Pb<sub>3</sub>SnCa<sub>2</sub>Eu (C2/c, no. 15) / GGA-PBEsol / formation energy per atom -0.46 eV per atom
ICl (P21/c) / DFT-LDA / formation energy per atom -0.29 eV per atom; vs experiment: formation enthalpy -8.4 kcal/mol (298 K)
InTi<sub>2</sub>Sc (Ama2, no. 40) / r²SCAN / formation energy per atom -0.24 eV per atom
ZnRbAs (P-6m2, no. 187) / r2SCAN+rVV10 / formation energy per atom -0.57 eV per atom
Al<sub>3</sub>Au<sub>2</sub>Ca<sub>2</sub> (C2/m, no. 12) / r²SCAN / formation energy per atom -0.61 eV per atom
HgZn3O4 (Pmn21) / r²SCAN / formation energy per atom -1.27 eV per atom
Y4Si3 (I-43d) / r²SCAN / formation energy per atom -0.83 eV per atom
Cu<sub>4</sub>PdCa (F-43m, no. 216) / r²SCAN / formation energy per atom -0.20 eV per atom
Ta<sub>2</sub>Zr (P6<sub>3</sub>/mmc, no. 194) / r²SCAN / formation energy per atom 0.06 eV per atom
EuCe<sub>3</sub>O<sub>4</sub>Cl<sub>4</sub> (Pmm2, no. 25) / r2SCAN+U / formation energy per atom -3.41 eV per atom
ZrRhPdCu (Pmmm) / r²SCAN / formation energy per atom -0.67 eV per atom
ZnSn<sub>2</sub>N (P6<sub>3</sub>/mmc, no. 194) / GGA-PBEsol / formation energy per atom 0.32 eV per atom
In<sub>2</sub>Ca<sub>3</sub>As<sub>4</sub> (Pnnm, no. 58) / r2SCAN+rVV10 / formation energy per atom -1.04 eV per atom
NiPtTe<sub>4</sub> (C2/m, no. 12) / SCAN+rVV10 (remark: doubtful: it includes the strain energy of another functional's geometry) / formation energy per atom -0.38 eV per atom
RbNa4Cu3F12 (Im-3) / r²SCAN / formation energy per atom -2.40 eV per atom
NdGaO3 (Pnma) / r2SCAN+D4 / formation energy per atom -2.99 eV per atom